DFT results

2H-Ge (started as lonsdaleite) was studied in r2SCAN-L, where its energy difference ΔE relative to the diamond-type (A4) structure equals 12.94 meV per atom.
Within r2SCAN+rVV10 with HSE06 band edges, the BaO (100)/CdTe (110) heterojunction is found to have a valence band step from CdTe to BaO of -0.66 eV and a conduction band step from CdTe to BaO of 1.28 eV.
K2MgSiS4 in I-42m was studied in r2SCAN+D3(BJ)-ATM, where its lowest optical phonon frequency at Γ (imaginary shown as negative) equals 94.13 cm-1, its mean clamped-ion dielectric constant equals 3.854, its n∞ (orientational average) equals 1.963 and its ne − no equals 0.094.
Within DFT (PBEsol), In in I4/mmm (+1% uniaxial strain along [001]) (remark: doubtful: the k-mesh, or the interpolation on it, may be too coarse) is found to have an E(ε) − E(0) of 0.272 meV per atom and a σ (uniaxial, tension positive) of 0.122 GPa.
Fe4AlGe in Pmc2_1 was studied in r2SCAN meta-GGA, where its Fermi-level density of states equals 0.43 per eV per atom.
Within PET-OMat-S (machine-learned potential), Sn2Ge2S3Se in Cm (+2% biaxial strain in the (001) plane) (remark: without LO-TO splitting) is found to have an ω_max(Γ) of 243 cm-1.
A (10-10) slab of CaPd5 in P6/mmm (outermost layer CaPd, subsurface Pd) was studied in r2SCAN meta-GGA, where its electron work function equals 3.21 eV.
KBa2Nb2MoO9 in P-3m1 was studied in r2SCAN meta-GGA, where its enthalpy of formation equals -2.89 eV per atom.
Within r2SCAN meta-GGA, Ba4Fe2S4I5 in I4/m (remark: the magnetic order is undecided) is found to have a largest site-resolved magnetic moment of 3.22 Bohr magnetons and a magnetization of 0.00 T.
Within r2SCAN meta-GGA, Ti3Ru2Ga in P4/mmm is found to have a lowest optical phonon frequency at Γ (imaginary shown as negative) of 118.3 cm-1.
GdNiP in P63/mmc was studied in r2SCAN meta-GGA, where its slope of ln(magnetic moment) vs. ln(volume) equals 0.12 and its B equals 125 GPa.
Sc8IrIn2 in Immm was studied in r2SCAN meta-GGA, where its electric field gradient Vzz at In equals -4.98 ×10²¹ V/m², its ηQ(In) equals 0.33, its In quadrupolar coupling magnitude equals 92.9 MHz and its maximum indium nuclear quadrupole resonance (NQR) frequency equals 15.3 MHz.
Mg2Ir2Ge in P4/mbm was studied in r2SCAN meta-GGA, where its plasma frequency equals 4.59 eV, its rms electron group velocity at EF equals 4.99 ×10⁵ m/s, its interconnect figure of merit ρλ equals 13.8 ×10⁻¹⁶ Ω m², its ħω_p,min equals 3.36 eV, its max. plasma freq. equals 6.37 eV and its ρ0λ along the best axis equals 7.65 ×10⁻¹⁶ Ω m².
Mg4Pt5Cu in P4/mmm was studied in r2SCAN meta-GGA, where its mean Mg Bader volume equals 5.1 Å^3, its mean Pt Bader volume equals 24.0 Å^3 and its mean Cu Bader volume equals 10.1 Å^3.
Within r2SCAN+D4, GaGeSe in R-3m is found to have a magnetic moment of 0.00 μ_B/atom.
Within r2SCAN meta-GGA, La2Rh4Sb3As in P-4m2 is found to have a slope of ln(magnetic moment) vs. ln(volume) of 2.02.